Calculated properties

Formula & Symmetry & System & Method & Conduction-band effective mass [m_e] \\
\hline
Cd5Be3S7Te & Cm & -1% uniaxial strain along [010] & DFT-PBEsol & 0.19 \\
NaAuH₃ & P1̄ & - & r2SCAN+rVV10 & 0.38 \\
NaErO₂ & R3̄m & - & DFT (r2SCAN) & 0.42 \\
Ca₄SnGeP₄ & Cm & - & SCAN & 0.31 \\